Calculated properties

Crystal; Space group; Theory; Result
NiYGe₂; Cmcm, No. 63; DFT (r2SCAN); "mean vibrational wavenumber of the Y sublattice 128 cm^-1; mean vibrational wavenumber of the Ni sublattice 196 cm^-1; mean vibrational wavenumber of the Ge sublattice 168 cm^-1"
Zn₂Ag₂Ba₃P₄; P3̄m1, No. 164; r2SCAN+rVV10; "mean phonon frequency 146 cm^-1; Debye temperature from the first moment of the phonon density of states 280 K; largest phonon DOS gap 13 cm^-1; energy of zero-point lattice vibrations 27.1 meV per atom; specific heat c_v at 298 K 0.295 J g⁻¹ K⁻¹"